DFT results

Compound  Symmetry  System  Method  Result
ZnIn2VO6  P1  at 600 K  r2SCAN+U  phonon thermal conductivity along the a axis 3.0 W/mK; κ_L along b 3.0 W/mK; lattice thermal conductivity along the c axis 2.9 W/mK
MnGaAlSe4  I-4  at 600 K  r2SCAN+rVV10  κ_ph 3.1 W/mK; lattice thermal conductivity κ_pure of isotopically pure material 3.1 W/mK; lattice thermal conductivity at a crystallite size of 100 nm 2.1 W/mK; lattice thermal diffusivity 1.9 mm²/s; isochoric heat capacity Cv 1.65 MJ/(m³ K); C_v-weighted anharmonic phonon linewidth as % of frequency 2.3